DFT results

Task: estimate the LDA result for HfRh₄Zn₂Al in P4/mmm.
Answer: unit-cell volume 108.8 Å³ and number of atoms in the cell 8

Task: estimate the PBEsol result for Au₂HPS₄ in P1.
Answer: unit cell volume 173.6 Å³ and number of atoms in the cell 8

Task: estimate the PET-MAD-S 1.6 (machine-learned potential) result for FrAgF₅ in C2/m.
Answer: conventional cell volume 257.1 Å³ and number of atoms in the cell 14

Q: What does r2SCAN+rVV10 give for In₂TeS in Pmmn?
A: The volume of the conventional unit cell is 507.4 Å³ and the number of formula units Z is 4.

Task: estimate the SCAN result for Pt6AuMn in Fm-3m (remark: not the ground state).
Answer: conventional cell volume (Z = 4) 478.1 Å³ and volume per atom 14.94 Å³

Q: What does HSE06 give for A15 Nb₃Te?
A: The unit-cell volume (Z = 2) is 143.6 Å³ and the volume per atom is 17.95 Å³.

Q: What does r2SCAN give for CsLiCdTe₂ in P4₂/mmc?
A: The conventional cell volume (10 atoms) is 345.7 Å³.

Task: estimate the EAM (force field) result for TaMo₃ in Cmmm.
Answer: conventional cell volume (8 atoms) 128.9 Å³

Q: What does r2SCAN give for CsSnS₃ in P1̄?
A: The cell volume V (10 atoms) is 323.8 Å³.

Task: estimate the r2SCAN+rVV10 result for Rb₂Mn₃Te₄ in C222.
Answer: cell volume V 587.0 Å³ and number of formula units Z 2

Task: estimate the WC result for HfAuCu₄ in F4̄3m.
Answer: unit cell volume (24 atoms) 323.6 Å³ and volume per atom 13.48 Å³

Task: estimate the PBEsol result for Al₃GaNPAs₂ in Cm.
Answer: conventional cell volume 295.3 Å³ and number of atoms in the cell 16